Within r²SCAN+rVV10, PdPtSe4 (C2/m) is found to have a states at Fermi level with spin-orbit coupling of 0.32 per eV per atom.
Within r²SCAN+rVV10, LaAc₂ThBi₄ (P2/m) is found to have a states at Fermi level with spin-orbit coupling of 0.33 per eV per atom.
UMoB4 (Pbam) was studied in r2SCAN, where its states at Fermi level with spin-orbit coupling equals 0.46 per eV per atom.
HfMoN (P4/nmm) was studied in r2SCAN, where its states at Fermi level with spin-orbit coupling equals 0.35 per eV per atom.
Sc₄Pd₂Pt (R3̄m) was studied in r2SCAN, where its states at Fermi level with spin-orbit coupling equals 0.59 per eV per atom.
Within r2SCAN, Ta₄BS₅ (C2/m) is found to have a states at Fermi level with spin-orbit coupling of 0.21 per eV per atom and a cohesive energy with spin-orbit coupling of 6.24 eV/atom.
Within r2SCAN, Sc₂Au₄ZnIn (R3̄m) is found to have a states at Fermi level with spin-orbit coupling of 0.42 per eV per atom.
YbFe(OH)₂Cl₂ (Cm) was studied in r²SCAN+U+rVV10, where its states at Fermi level with spin-orbit coupling equals 0.93 per eV per atom.
In₂Ga₃Bi₂ (C2/m) was studied in r²SCAN+rVV10, where its states at Fermi level with spin-orbit coupling equals 0.37 per eV per atom.
Au₅Ge₂Bi₂ (C2/m) was studied in r2SCAN, where its states at Fermi level with spin-orbit coupling equals 0.34 per eV per atom.
Within r2SCAN, U₂Rh₂In (P4/mbm) is found to have a states at Fermi level with spin-orbit coupling of 1.09 per eV per atom.
Within r2SCAN, Y₂Rh₃Sb (P6₃/mmc) is found to have a states at Fermi level with spin-orbit coupling of 0.45 per eV per atom.
Rh₂Sb (Pnma) was studied in r2SCAN, where its states at Fermi level with spin-orbit coupling equals 0.62 per eV per atom.
Within r2SCAN, PbTcO₄ (P2₁/c) is found to have a states at Fermi level with spin-orbit coupling of 0.14 per eV per atom.
Within r²SCAN+rVV10, PtSe (R3̄m) is found to have a states at Fermi level with spin-orbit coupling of 0.51 per eV per atom.
V₃Ru₃Ir₂ (Pmmm) was studied in r2SCAN, where its states at Fermi level with spin-orbit coupling equals 0.89 per eV per atom and its cohesive energy with spin-orbit coupling equals 5.96 eV/atom.